{"compound": "MgZnIn", "space_group": "F-43m", "method": "PET-OMat-S (machine-learned potential)", "longitudinal speed of sound in a polycrystal [km/s]": 3.788, "transverse speed of sound in a polycrystal [km/s]": 2.037, "elastic Debye temperature [K]": 240.1}
{"compound": "TiNbCu3Al intermetallic", "space_group": "Amm2, #38", "method": "PBEsol", "longitudinal speed of sound in a polycrystal [km/s]": 5.384, "transverse speed of sound in a polycrystal [km/s]": 2.327, "elastic Debye temperature [K]": 325.8}
{"compound": "LaNi7O12", "space_group": "Im-3", "method": "CHGNet 0.3.0 (machine-learned potential)", "longitudinal speed of sound in a polycrystal [km/s]": 5.394, "transverse speed of sound in a polycrystal [km/s]": 2.134, "elastic Debye temperature [K]": 336.5}
{"compound": "hafnium zirconium sulfide HfZr2S6", "space_group": "C2/m, #12", "method": "PBEsol", "longitudinal speed of sound in a polycrystal [km/s]": 4.454, "transverse speed of sound in a polycrystal [km/s]": 2.637, "elastic Debye temperature [K]": 310.4}
{"compound": "aluminium", "method": "LDA", "remark": "doubtful", "longitudinal speed of sound in a polycrystal [km/s]": 6.593, "transverse speed of sound in a polycrystal [km/s]": 3.248, "elastic Debye temperature [K]": 432.2, "observed": "longitudinal speed of sound = 6.4 km/s (isotropic material), transverse speed of sound = 3.04 km/s (298 K), Debye temperature = 394 K (moderate-temperature value)"}
{"compound": "barium tin niobium oxide Ba2SnNbO6", "space_group": "Fm-3m, #225", "method": "MACE-MPA-0 (machine-learned potential)", "longitudinal speed of sound in a polycrystal [km/s]": 5.243, "transverse speed of sound in a polycrystal [km/s]": 3.308, "elastic Debye temperature [K]": 440.9}
{"compound": "BaCaAuAg intermetallic", "space_group": "F-43m, #216", "method": "PET-OMat-S (machine-learned potential)", "longitudinal speed of sound in a polycrystal [km/s]": 2.538, "transverse speed of sound in a polycrystal [km/s]": 1.044, "elastic Debye temperature [K]": 113.5}